DFT results

Na2CoF6 [Fm-3m] was studied in GGA-PBEsol (remark: doubtful), where its cell volume per atom equals 11.9 A^3/atom.

YN(100)/ferroelectric orthorhombic HfO2(100) was studied in r2SCAN+rVV10 with HSE06 band edges, where its valence-band offset (YN minus HfO2) equals 2.44 eV and its conduction-band offset (YN minus HfO2) equals -2.54 eV.

Within GGA-PBEsol, BaLiSi [P63/mmc] is found to have a cell volume per atom of 27.4 A^3/atom.

BaNi3FeO8 [C2/m] was studied in r2SCAN+U, where its elastic constant C11 equals 233 GPa, its elastic constant C12 equals 64.6 GPa, its elastic constant C13 equals 40.4 GPa, its elastic constant C22 equals 251 GPa, its elastic constant C23 equals 37.1 GPa and its elastic constant C33 equals 138 GPa.

Ta7Co [Im-3m] was studied in GGA-PBEsol, where its electronic density of states near the Fermi level (within about 0.2 eV) equals 1.068 states/eV per atom.

Within r2SCAN with spin–orbit coupling, holes in Lu2Sn2O7 [Fd-3m] is found to have a Seebeck coefficient (1e+18 cm⁻³ doping, 900 K) of 858 μV K⁻¹, a Seebeck coefficient (1e+19 cm⁻³ doping, 900 K) of 659 μV K⁻¹, a Seebeck coefficient (1e+20 cm⁻³ doping, 900 K) of 461 μV K⁻¹ and a Seebeck coefficient (1e+21 cm⁻³ doping, 900 K) of 264 μV K⁻¹.

Within r²SCAN, LaScIrO6 [P-31c] is found to have an electron effective mass of 6.10 m_0.

Within r²SCAN, NbO(PO4) [Pnma] is found to have an n-type DOS effective mass of 6.7 m_0, an effective conduction band density of states (300 K) of 4.3e+20 cm⁻³, a splitting between the lowest and second-lowest conduction bands of 0.00 eV, a hole mass of 2.4 m_0, a hole density-of-states effective mass of 4.9 m_0 and a hole effective density of states (Nv) at room temperature of 2.7e+20 cm⁻³.

Within r²SCAN, the lithium–nitrogen complex (Li_{i}–N_{As}) in GaAs is found to have a pair binding energy (energy cost of separating the pair) for (N_{As}–Li_{i}) (q = +1) from N_{As} (q = 0) + Li_{i} (q = +1) of -0.20 eV.

Within r²SCAN, Li4Sc3PuSe8 [R-3m] is found to have a Pu-projected spin moment magnitude from a calculation with spin-orbit coupling of 4.56 μB and a total spin magnetization with SOC of 4.85 μB per formula unit.

A neutral indium-site vacancy (V_{In}) (6-fold site) in CdInGaO4 [Cm] (28 atoms per supercell) was studied in LDA, where its total spin moment per cell equals 3.001 μB and its largest single-site spin moment (m_max) equals 0.423 μB.

ScAlN2 [R-3m] (under biaxial strain of +3% in the (0001) plane) was studied in r²SCAN, where its cell parameter a equals 3.123 Å, its c lattice constant equals 29.41 Å, its mass density equals 4.009 g/cm³, its average nearest-neighbor distance equals 2.165 Å, its minimum first-shell distance around Al equals 2.121 Å and its longest Al bond length in the first coordination shell equals 2.140 Å.

Sr2AuP [P21/m] (at 300 K) was studied in r2SCAN+rVV10, where its frequency at which the normalised accumulated lattice thermal conductivity for 100 nm crystallites reaches 50% equals 40 cm⁻¹ and its frequency at which the normalised accumulated lattice thermal conductivity for 100 nm crystallites reaches 90% equals 140 cm⁻¹.

amorphous B68H27N5 at 1.881 g/cm³ was studied in r2SCAN+rVV10 (remark: a learned potential made the glass; the alloy has partly unmixed), where its site-averaged B Born charge equals 0.19 e, its site-averaged H Born charge equals -0.14 e and its site-averaged N Born charge equals -1.79 e.

YSb3S6 [P21/m] was studied in r2SCAN with spin–orbit coupling (remark: The undoped crystal's own electrons and holes change the coefficient by 10 μV/K or more up to 10¹⁸ per cm³ at 900 K, and the second set's often at heavier doping and lower temperature too. Those values hang on the gap, and on giving electrons and holes the same relaxation time. r2SCAN usually makes a gap too narrow. HSE06 gives these bands a gap of 1.49 eV), where its undoped electrical conductivity over relaxation time along the best-conducting direction at 600 K equals 0.00033 ×10¹⁸ per Ω m s, its undoped electrical conductivity over relaxation time along the best-conducting direction at 900 K equals 0.017 ×10¹⁸ per Ω m s, its second-largest principal value of intrinsic σ/τ at 600 K equals 0.00019 ×10¹⁸ per Ω m s, its second-largest principal value of intrinsic σ/τ at 900 K equals 0.0089 ×10¹⁸ per Ω m s, its undoped σ/τ along the least conducting axis at 600 K equals 8.2e-05 ×10¹⁸ per Ω m s and its undoped σ/τ along the least conducting axis at 900 K equals 0.0037 ×10¹⁸ per Ω m s.

HfTiCoIn [P4mm] (+2% uniaxial deformation along [110], cell otherwise fixed) was studied in SOGGA, where its electronic density of states near the Fermi level (within about 0.2 eV) equals 1.246 states/eV per atom, its average electron speed at the Fermi level equals 1.936 10⁵ m/s, its spin polarization near E_F equals -10.47 % and its largest single-site spin moment (m_max) equals 0.441 μB.